DFT results

- Hf$_2$Pd$_5$Pt$_5$ [C2/m, No. 12]: DFT (r2SCAN) unscreened plasma frequency 3.38 eV, √⟨v_F²⟩ 3.31 ×10⁵ m/s, electrical resistivity times electron MFP 16.4 ×10⁻¹⁶ Ω m², smallest intraband plasma frequency 3.15 eV, ω$_p$,max 3.57 eV, best-axis ρλ 15.7 ×10⁻¹⁶ Ω m²
- Zr$_3$Ta$_2$Ga$_3$ [P6$_3$/mcm, No. 193]: DFT (r2SCAN) unscreened plasma frequency 2.55 eV, √⟨v_F²⟩ 3.45 ×10⁵ m/s, electrical resistivity times electron MFP 29.0 ×10⁻¹⁶ Ω m², smallest intraband plasma frequency 2.22 eV, ω$_p$,max 3.09 eV, best-axis ρλ 23.3 ×10⁻¹⁶ Ω m²
- Sr$_8$InGa$_2$ [C2/m, No. 12]: DFT (r2SCAN) unscreened plasma frequency 1.29 eV, √⟨v_F²⟩ 2.87 ×10⁵ m/s, electrical resistivity times electron MFP 91.3 ×10⁻¹⁶ Ω m², smallest intraband plasma frequency 0.96 eV, ω$_p$,max 1.56 eV, best-axis ρλ 64.0 ×10⁻¹⁶ Ω m²
- Ni$_5$Sb [Cmme, No. 67]: DFT (r2SCAN) unscreened plasma frequency 2.48 eV, √⟨v_F²⟩ 1.54 ×10⁵ m/s, electrical resistivity times electron MFP 14.3 ×10⁻¹⁶ Ω m², smallest intraband plasma frequency 1.74 eV, ω$_p$,max 2.93 eV, best-axis ρλ 10.8 ×10⁻¹⁶ Ω m²
- Ag$_2$Au$_3$Ga [C2/c, No. 15]: DFT (r2SCAN) unscreened plasma frequency 6.68 eV, √⟨v_F²⟩ 10.5 ×10⁵ m/s, electrical resistivity times electron MFP 12.2 ×10⁻¹⁶ Ω m², smallest intraband plasma frequency 6.53 eV, ω$_p$,max 6.92 eV, best-axis ρλ 11.6 ×10⁻¹⁶ Ω m²
- VRu$_2$Rh [P4/mmm, No. 123]: DFT (r2SCAN) unscreened plasma frequency 6.98 eV, √⟨v_F²⟩ 5.20 ×10⁵ m/s, electrical resistivity times electron MFP 5.70 ×10⁻¹⁶ Ω m², smallest intraband plasma frequency 6.96 eV, ω$_p$,max 6.99 eV, best-axis ρλ 5.69 ×10⁻¹⁶ Ω m²
- Ba$_2$Au$_3$Ga$_4$Bi [P$\bar{4}$m2, No. 115]: DFT (r2SCAN) unscreened plasma frequency 3.30 eV, √⟨v_F²⟩ 5.49 ×10⁵ m/s, electrical resistivity times electron MFP 26.0 ×10⁻¹⁶ Ω m², smallest intraband plasma frequency 1.78 eV, ω$_p$,max 3.84 eV, best-axis ρλ 19.6 ×10⁻¹⁶ Ω m²
- Sc$_4$Co$_3$Ag [P4/mmm, No. 123]: DFT (r2SCAN) unscreened plasma frequency 3.29 eV, √⟨v_F²⟩ 4.28 ×10⁵ m/s, electrical resistivity times electron MFP 21.4 ×10⁻¹⁶ Ω m², smallest intraband plasma frequency 1.15 eV, ω$_p$,max 3.95 eV, best-axis ρλ 15.3 ×10⁻¹⁶ Ω m²
- LaZn$_2$ [Imma, No. 74]: DFT (r2SCAN) unscreened plasma frequency 3.69 eV, √⟨v_F²⟩ 3.58 ×10⁵ m/s, electrical resistivity times electron MFP 14.2 ×10⁻¹⁶ Ω m², smallest intraband plasma frequency 3.64 eV, ω$_p$,max 3.74 eV, best-axis ρλ 13.3 ×10⁻¹⁶ Ω m²
- ScNb$_3$Ru$_4$ [Pmmm, No. 47]: DFT (r2SCAN) unscreened plasma frequency 4.39 eV, √⟨v_F²⟩ 3.71 ×10⁵ m/s, electrical resistivity times electron MFP 11.0 ×10⁻¹⁶ Ω m², smallest intraband plasma frequency 3.23 eV, ω$_p$,max 5.05 eV, best-axis ρλ 8.26 ×10⁻¹⁶ Ω m²
- Li$_2$Ag$_2$Al [C2/m, No. 12]: DFT (r2SCAN) unscreened plasma frequency 7.61 eV, √⟨v_F²⟩ 10.4 ×10⁵ m/s, electrical resistivity times electron MFP 9.23 ×10⁻¹⁶ Ω m², smallest intraband plasma frequency 6.38 eV, ω$_p$,max 8.17 eV, best-axis ρλ 8.28 ×10⁻¹⁶ Ω m²
- La$_2$Pt$_4$CuP$_3$ [P$\bar{4}$m2, No. 115]: DFT (r2SCAN) unscreened plasma frequency 3.55 eV, √⟨v_F²⟩ 4.47 ×10⁵ m/s, electrical resistivity times electron MFP 18.7 ×10⁻¹⁶ Ω m², smallest intraband plasma frequency 1.98 eV, ω$_p$,max 4.11 eV, best-axis ρλ 14.1 ×10⁻¹⁶ Ω m²
- Ca$_2$MgPt$_3$ [R$\bar{3}$m, No. 166]: DFT (r2SCAN) unscreened plasma frequency 4.31 eV, √⟨v_F²⟩ 6.33 ×10⁵ m/s, electrical resistivity times electron MFP 17.5 ×10⁻¹⁶ Ω m², smallest intraband plasma frequency 4.02 eV, ω$_p$,max 4.84 eV, best-axis ρλ 14.5 ×10⁻¹⁶ Ω m²
- Mg2HfAu3 [P4/mmm]: DFT (r2SCAN) unscreened plasma frequency 5.85 eV, √⟨v_F²⟩ 7.74 ×10⁵ m/s, electrical resistivity times electron MFP 11.7 ×10⁻¹⁶ Ω m², smallest intraband plasma frequency 4.43 eV, ω$_p$,max 6.45 eV, best-axis ρλ 9.61 ×10⁻¹⁶ Ω m²
- Co₄MgTi [F4̄3m]: DFT (r2SCAN) unscreened plasma frequency 4.18 eV, √⟨v_F²⟩ 2.72 ×10⁵ m/s, electrical resistivity times electron MFP 8.62 ×10⁻¹⁶ Ω m², spin polarization P of the electric current 22 %
- Hf$_2$MnGe$_2$ [C2/m, No. 12]: DFT (r2SCAN) unscreened plasma frequency 1.95 eV, √⟨v_F²⟩ 2.75 ×10⁵ m/s, electrical resistivity times electron MFP 37.2 ×10⁻¹⁶ Ω m², smallest intraband plasma frequency 1.70 eV, ω$_p$,max 2.15 eV, best-axis ρλ 31.7 ×10⁻¹⁶ Ω m²
- Sr$_2$NiRuZn$_6$ [R$\bar{3}$m, No. 166]: DFT (r2SCAN) unscreened plasma frequency 3.15 eV, √⟨v_F²⟩ 4.44 ×10⁵ m/s, electrical resistivity times electron MFP 23.0 ×10⁻¹⁶ Ω m², smallest intraband plasma frequency 3.08 eV, ω$_p$,max 3.19 eV, best-axis ρλ 22.2 ×10⁻¹⁶ Ω m²
- Ti2CrIr2AgAl2 [P-4m2]: DFT (r2SCAN) unscreened plasma frequency 2.83 eV, √⟨v_F²⟩ 3.19 ×10⁵ m/s, electrical resistivity times electron MFP 22.3 ×10⁻¹⁶ Ω m², smallest intraband plasma frequency 2.73 eV, ω$_p$,max 2.88 eV, best-axis ρλ 22.2 ×10⁻¹⁶ Ω m²
- Sc$_{14}$HfNb [Amm2, No. 38]: DFT (r2SCAN) unscreened plasma frequency 1.81 eV, √⟨v_F²⟩ 1.70 ×10⁵ m/s, electrical resistivity times electron MFP 28.1 ×10⁻¹⁶ Ω m², smallest intraband plasma frequency 1.43 eV, ω$_p$,max 2.16 eV, best-axis ρλ 21.3 ×10⁻¹⁶ Ω m²
- SrCrNiAs2 [I-4m2]: DFT (r2SCAN) unscreened plasma frequency 2.74 eV, √⟨v_F²⟩ 4.89 ×10⁵ m/s, electrical resistivity times electron MFP 33.6 ×10⁻¹⁶ Ω m², smallest intraband plasma frequency 2.60 eV, ω$_p$,max 3.00 eV, best-axis ρλ 29.2 ×10⁻¹⁶ Ω m²
- Fe$_2$CoAl$_8$ [C2/m, No. 12]: DFT (r2SCAN) unscreened plasma frequency 2.31 eV, √⟨v_F²⟩ 2.99 ×10⁵ m/s, electrical resistivity times electron MFP 31.2 ×10⁻¹⁶ Ω m², smallest intraband plasma frequency 1.57 eV, ω$_p$,max 2.92 eV, best-axis ρλ 21.6 ×10⁻¹⁶ Ω m²
- ZrNbN$_2$ [Pbcm, No. 57]: DFT (r2SCAN) unscreened plasma frequency 3.77 eV, √⟨v_F²⟩ 4.39 ×10⁵ m/s, electrical resistivity times electron MFP 16.1 ×10⁻¹⁶ Ω m², smallest intraband plasma frequency 1.88 eV, ω$_p$,max 5.31 eV, best-axis ρλ 8.55 ×10⁻¹⁶ Ω m²
- Zn$_2$Ga$_3$Al$_2$ [Immm, No. 71]: DFT (r2SCAN) unscreened plasma frequency 8.35 eV, √⟨v_F²⟩ 12.4 ×10⁵ m/s, electrical resistivity times electron MFP 9.32 ×10⁻¹⁶ Ω m², smallest intraband plasma frequency 6.92 eV, ω$_p$,max 9.02 eV, best-axis ρλ 8.14 ×10⁻¹⁶ Ω m²
- HgTaS$_2$ [R$\bar{3}$m, No. 166]: r²SCAN+rVV10 unscreened plasma frequency 4.02 eV, √⟨v_F²⟩ 5.70 ×10⁵ m/s, electrical resistivity times electron MFP 18.4 ×10⁻¹⁶ Ω m², smallest intraband plasma frequency 2.14 eV, ω$_p$,max 4.69 eV, best-axis ρλ 13.9 ×10⁻¹⁶ Ω m²
- Pt$_4$Cu$_3$Ga [P4/mmm, No. 123]: DFT (r2SCAN) unscreened plasma frequency 5.38 eV, √⟨v_F²⟩ 9.14 ×10⁵ m/s, electrical resistivity times electron MFP 15.7 ×10⁻¹⁶ Ω m², smallest intraband plasma frequency 5.37 eV, ω$_p$,max 5.38 eV, best-axis ρλ 15.7 ×10⁻¹⁶ Ω m²
- Ti$_2$Fe$_2$CoIrGa$_2$ [P$\bar{4}$m2, No. 115]: DFT (r2SCAN) unscreened plasma frequency 0.67 eV, √⟨v_F²⟩ 2.11 ×10⁵ m/s, electrical resistivity times electron MFP 261 ×10⁻¹⁶ Ω m², smallest intraband plasma frequency 0.64 eV, ω$_p$,max 0.69 eV, best-axis ρλ 240 ×10⁻¹⁶ Ω m²
- Sr2MgZn3Ge4 [P-4m2]: DFT (r2SCAN) unscreened plasma frequency 4.91 eV, √⟨v_F²⟩ 9.58 ×10⁵ m/s, electrical resistivity times electron MFP 22.1 ×10⁻¹⁶ Ω m², smallest intraband plasma frequency 1.42 eV, ω$_p$,max 5.92 eV, best-axis ρλ 15.6 ×10⁻¹⁶ Ω m²
- ZrTa$_2$B$_6$ [P6/mmm, No. 191]: DFT (r2SCAN) unscreened plasma frequency 7.66 eV, √⟨v_F²⟩ 9.34 ×10⁵ m/s, electrical resistivity times electron MFP 8.03 ×10⁻¹⁶ Ω m², smallest intraband plasma frequency 7.58 eV, ω$_p$,max 7.82 eV, best-axis ρλ 7.61 ×10⁻¹⁶ Ω m²
- La$_3$In$_2$ [P4/mbm, No. 127]: DFT (r2SCAN) unscreened plasma frequency 2.49 eV, √⟨v_F²⟩ 2.84 ×10⁵ m/s, electrical resistivity times electron MFP 25.2 ×10⁻¹⁶ Ω m², smallest intraband plasma frequency 2.34 eV, ω$_p$,max 2.57 eV, best-axis ρλ 23.4 ×10⁻¹⁶ Ω m²
- PtAuGa$_2$ [C2/m, No. 12]: DFT (r2SCAN) unscreened plasma frequency 7.62 eV, √⟨v_F²⟩ 10.8 ×10⁵ m/s, electrical resistivity times electron MFP 9.55 ×10⁻¹⁶ Ω m², smallest intraband plasma frequency 5.22 eV, ω$_p$,max 8.62 eV, best-axis ρλ 7.56 ×10⁻¹⁶ Ω m²
- LaYSi [I4/mmm, No. 139]: DFT (r2SCAN) unscreened plasma frequency 2.18 eV, √⟨v_F²⟩ 2.84 ×10⁵ m/s, electrical resistivity times electron MFP 31.0 ×10⁻¹⁶ Ω m², smallest intraband plasma frequency 1.22 eV, ω$_p$,max 2.53 eV, best-axis ρλ 23.1 ×10⁻¹⁶ Ω m²
- Rh3PdB2 [Pm]: DFT (r2SCAN) unscreened plasma frequency 3.98 eV, √⟨v_F²⟩ 3.14 ×10⁵ m/s, electrical resistivity times electron MFP 11.6 ×10⁻¹⁶ Ω m², smallest intraband plasma frequency 3.47 eV, ω$_p$,max 4.78 eV, best-axis ρλ 9.20 ×10⁻¹⁶ Ω m²